Computed values

formula & symmetry & theory & reflectance (λ = 450 nm) [%] & reflectance (λ = 550 nm) [%] & reflectance (λ = 633 nm) [%] & reflectance (λ = 650 nm) [%] \\
\hline
Rb$_2$KZnF$_6$ & I4/m, #87 & r2SCAN meta-GGA & 23 & 6 & 3 & 3 \\
Mn$_4$ZnInC$_2$ & P-6m2, #187 & r2SCAN meta-GGA & 48 & 51 & 51 & 52 \\
Nb2Pt3 & Immm & r2SCAN meta-GGA & 52 & 52 & 54 & 55 \\